DFT results

We ran r²SCAN on CaLaPt2Si2 [No. 164] (remark: metallic, and in good metals electrons carry most of the heat) and found that its B/G ratio is 2.90, its longitudinal sound velocity is 4.20 km s⁻¹, its S-wave velocity VS is 2.04 km s⁻¹, its average speed of sound is 2.29 km s⁻¹, its Debye characteristic temperature is 245 K and its κph,min is 0.59 W/mK.
We ran r2SCAN+U on KMo2O2(PO4)(P2O7) [C2/c] and found that its B/G ratio is 1.60, its longitudinal sound velocity is 4.57 km s⁻¹, its S-wave velocity VS is 2.67 km s⁻¹, its average speed of sound is 2.96 km s⁻¹, its Debye characteristic temperature is 364 K and its κph,min is 0.94 W/mK.
When SnP4 [No. 14] is calculated with r²SCAN (remark: metallic, and in good metals electrons carry most of the heat), the B/G ratio is 2.05, the longitudinal sound velocity is 4.13 km s⁻¹, the S-wave velocity VS is 2.24 km s⁻¹, the average speed of sound is 2.50 km s⁻¹, the Debye characteristic temperature is 265 K and the κph,min is 0.60 W/mK.
We ran r²SCAN on LaCuAuSi2 [No. 119] (remark: metallic, and in good metals electrons carry most of the heat) and found that its B/G ratio is 1.76, its longitudinal sound velocity is 4.97 km s⁻¹, its S-wave velocity VS is 2.83 km s⁻¹, its average speed of sound is 3.14 km s⁻¹, its Debye characteristic temperature is 355 K and its κph,min is 0.85 W/mK.